DFT results

r²SCAN gives Ti5Co6Cu (Immm, no. 71) a conventional cell volume (24 atoms) of 297.9 Å³.
r²SCAN gives TaNb5C4 (C2/m) a volume of the unit cell (20 atoms) of 260.8 Å³ and a volume per atom of 13.04 Å³.
r²SCAN gives CuAu4Al2 (R-3m, no. 166) a unit-cell volume (hexagonal axes, 21 atoms) of 345.2 Å³ and a volume per atom of 16.44 Å³.
LDA predicts that Na3BrF2 (P-3m1, no. 164) has a volume of the unit cell (Z = 1) of 92.80 Å³.
PET-OMAD-S (machine-learned potential) gives HfZr3O8 (P1) a unit cell volume of 133.7 Å³ and a number of formula units Z of 1.
HSEsol gives CsCl-type CsAu (Pm-3m, no. 221) a unit cell volume (Z = 1) of 75.30 Å³.
PBE+D3(BJ) predicts that TiSnSe4 (C2/m) has a volume of the conventional unit cell of 278.1 Å³, a number of formula units Z of 2 and a volume per atom of 23.18 Å³.
PET-OMat-S (machine-learned potential) predicts that ScFeO3 (R-3c, no. 167) has a unit cell volume (hexagonal axes) of 330.5 Å³ and a number of atoms in the cell of 30.